With DFT (PBEsol), we obtain for orthorhombic ScInN₂ [Pmmm] a unit cell volume of 142.7 Å³ and a number of atoms in the cell of 12.

Calculations on cubic CaTiO₃ with r2SCAN meta-GGA yield a unit-cell volume (5 atoms) of 57.10 Å³ and a volume per atom of 11.42 Å³.

Calculations on monoclinic InAlTe₂ [Cm] with r2SCAN meta-GGA yield a volume of the conventional unit cell (16 atoms) of 525.3 Å³.

With HSE06 hybrid DFT, we obtain for trigonal Ti₂NiF₉ [P3̄m1] (remark: doubtful) a unit cell volume of 175.3 Å³ and a number of atoms in the cell of 12.

With r²SCAN+rVV10, we obtain for rhombohedral RbSrCl₃ [R3̄] a unit-cell volume (hexagonal axes, 30 atoms) of 1058 Å³ and a volume per atom of 35.25 Å³.

With r2SCAN meta-GGA, we obtain for Tl4Ga4S6TeSe [Cm] a cell volume V (32 atoms) of 801.0 Å³.

With DFT (PBEsol), we obtain for tetragonal La₂Cu₂S₅ [P4₂/m] a unit cell volume (18 atoms) of 383.3 Å³.

Calculations on MgV2O6 [C2/m] with mBEEF (remark: doubtful: this method may have relaxed the cell to another structure than the given one) yield a unit cell volume of 241.2 Å³, a number of formula units Z of 2 and a volume per atom of 13.40 Å³.